Calculated properties

Co$_2$RuIr$_9$ (space group P4/mmm, #123) by DFT (r2SCAN) -> mean Bader effective charge Q$_B$ of Co 0.62 e, mean Bader effective charge Q$_B$ of Ru 0.41 e, mean Bader effective charge Q$_B$ of Ir -0.18 e
Ce$_3$RhPt$_2$InPb$_2$ (space group Amm2, #38) by DFT (r2SCAN) -> mean Bader effective charge Q$_B$ of Ce 1.49 e, mean Bader effective charge Q$_B$ of Rh -0.97 e, mean Bader effective charge Q$_B$ of Pt -1.55 e, mean Bader effective charge Q$_B$ of In 0.08 e, mean Bader effective charge Q$_B$ of Pb -0.25 e